Compound; Space group; Theory; Remark; Result
SnTi₃; Cmcm; HSE06; -; unit cell volume (Z = 4) 281.6 Å³
γ-dinickel orthosilicate; -; PBEsol; -; conventional cell volume (56 atoms) 516.1 Å³
NPZr₂; P6₃/mmc; PBEsol; -; "volume of the conventional unit cell 118.1 Å³; number of formula units Z 2"
CaHF (calcium fluoride hydride); P4̄3m; PBEsol; -; "volume of the conventional unit cell 157.9 Å³; number of atoms in the cell 12"
K2CuMnF6; Fm-3m; PBEsol; -; volume of the conventional unit cell (40 atoms) 539.4 Å³
LuHO (lutetium hydride oxide); P4₂/mmc; r2SCAN+rVV10; -; cell volume V (Z = 4) 135.5 Å³
As₆BeGe₃Zn₂; C2; HSEsol; -; cell volume V (Z = 2) 505.8 Å³
Ga4Al4NP7; Cm; PET-OMAD-S (machine-learned potential); -; unit cell volume (Z = 2) 606.6 Å³
Mo₃Zr₄; I4/mmm; PBEsol; -; "volume of the conventional unit cell (14 atoms) 262.3 Å³; volume per atom 18.73 Å³"
Hf2Co2H; Cmce; PBEsol; -; volume of the unit cell (Z = 4) 250.4 Å³
IO₆RuSr₂; P1̄; r2SCAN; -; "volume of the unit cell (Z = 8) 1239 Å³; volume per atom 15.49 Å³"
S₂Se₂Te₂Zr₃; Cm; rVV10; -; "conventional cell volume 487.8 Å³; number of formula units Z 2"
In2MnZr2S6; C2/m; PBEsol; not the ground state; "unit cell volume (22 atoms) 495.3 Å³; volume per atom 22.51 Å³"
trigonal tellurium; -; LDA; -; "cell volume V 94.29 Å³; number of atoms in the cell 3"
SrIrCoSi2; I-4m2; SevenNet-0 (machine-learned potential); -; unit cell volume (10 atoms) 176.1 Å³
CuFeGa₂Hf₂Ir₂; P4̄m2; r2SCAN; -; cell volume (Z = 1) 121.0 Å³
AgIn₃Sc₄; P4/mmm; r2SCAN; -; unit cell volume (8 atoms) 174.2 Å³
CdHg₃STe₃; Amm2; HSE06; -; "unit cell volume 524.4 Å³; number of formula units Z 2"
Pd₂Sn₂Sr; C2/m; HSEsol; -; "unit-cell volume 231.8 Å³; number of atoms in the cell 10"
Li₂SnF₆ (lithium hexafluorostannate); P3̄1m; r2SCAN+rVV10; -; "unit-cell volume 94.05 Å³; number of formula units Z 1"
CoCuAl2; P4/mmm; PET-OMat-S (machine-learned potential); -; "volume of the unit cell 49.76 Å³; number of atoms in the cell 4"
As₃Fe; C2/c; r2SCAN; -; conventional cell volume (Z = 16) 1135 Å³
Al₃As₄B; P4̄3m; PET-OMAD-S (machine-learned potential); -; "unit cell volume 163.2 Å³; number of atoms in the cell 8"
Ba₂CuLuO₄; P4/mmm; r2SCAN; -; "unit cell volume 148.6 Å³; number of formula units Z 1; volume per atom 18.58 Å³"
H₆RuTl₃; R3̄m; r2SCAN; -; "volume of the unit cell (hexagonal axes) 429.3 Å³; number of formula units Z 3; volume per atom 14.31 Å³"
Ca₂Cu₃Zn; Fmmm; r2SCAN; -; unit cell volume (Z = 8) 961.0 Å³
C₂₄H₁₂ (coronene); P2₁/c; rVV10; -; "unit cell volume (Z = 2) 681.4 Å³; volume per atom 9.464 Å³"
SnSi2Ge3; P3m1; r2SCAN; -; "cell volume 283.5 Å³; number of formula units Z 2"
Ni₅Ru₃; Amm2; vdW-DF3-opt1; -; cell volume (Z = 2) 186.1 Å³
GdMg₃Mo₆NO₁₅; P3m1; r2SCAN+U; -; volume of the conventional unit cell (26 atoms) 301.6 Å³
Hf3VC2N2; R3m; PET-OMAD-S (machine-learned potential); -; conventional cell volume (hexagonal axes, 24 atoms) 264.8 Å³
C₁₆Ca₅Mg₃; Fmmm; r2SCAN; -; "unit cell volume 1503 Å³; number of formula units Z 4"